r2SCAN+D4 predicts that BrIrSe in P2<sub>1</sub>/m has a magnetic moment of 0.00 μB/formula unit.